Calculated properties

Formula; Symmetry; Method; Result
Na5ZnSiP; R3m; r²SCAN; "D_calc 2.18 g/cm³; ΔE vs. competing phases 59 meV/atom; cohesive energy E_c 2.10 eV/atom"
cubic Mg2RhH6; No. 225; PBEsol with the coupling to phonons; electronic specific heat coefficient γ 10.47 mJ/(mol K²)
TaNbN2; P-3m1; LDA; mean density of states in a window of roughly ±0.2 eV centred on E_F 0.187 states/eV per atom
LiCu5Al3; P-62m; r²SCAN; net magnetization 0.00 μB/atom